DFT results

## K2LiAlBi2 (Ibam)
r2SCAN+rVV10 results
calculated lowest direct bandgap: 1.13 eV
bandgap calculated with spin–orbit coupling (SOC): 0.60 eV